Computed values

| formula | space group | system | functional | median free path (heat carriers) [nm] | median speed (heat carriers) [km/s] | median lifetime (heat carriers) [ps] |
|---|---|---|---|---|---|---|
| GaAl$_2$Te$_3$ | C2/m | at 600 K | r²SCAN+rVV10 | 27 | 1.6 | 15 |
| HgBeS2 | Pna21 | at 300 K | DFT-r2SCAN | 32 | 1.9 | 20 |
| cubic barium tin oxide | - | at 300 K | DFT-r2SCAN | 16 | 3.3 | 6.8 |
| Nb$_2$Co$_7$ | Fmmm | at 300 K | DFT-r2SCAN | 19 | 2.4 | 8.5 |
| hexagonal perovskite Ba$_3$MgSb$_2$O$_9$ | - | at 600 K | DFT-r2SCAN | 7.6 | 2.6 | 2.9 |
| NiPtS$_4$ | P2/m | at 600 K | r²SCAN+rVV10 | 77 | 3.2 | 21 |
| BaY$_2$NiO$_5$ | Immm | at 300 K | r²SCAN+U | 7.5 | 2.8 | 3.3 |
| BaCaTe$_2$ | R$\bar{3}$m | at 300 K | r²SCAN+rVV10 | 27 | 1.7 | 14 |
| BaSr$_3$O$_4$ | Pm$\bar{3}$m | at 300 K | DFT-r2SCAN | 23 | 2.9 | 8.7 |
| Ba$_3$NbAs$_3$O | Pnma | at 600 K | r²SCAN+rVV10 | 11 | 1.7 | 5.5 |
| Cu$_2$CrS$_4$ | I$\bar{4}$2m | at 300 K | r²SCAN+rVV10 | 40 | 2.7 | 14 |
| tungsten(III) chloride | P1 | at 300 K | r²SCAN+U+rVV10 | 31 | 1.4 | 22 |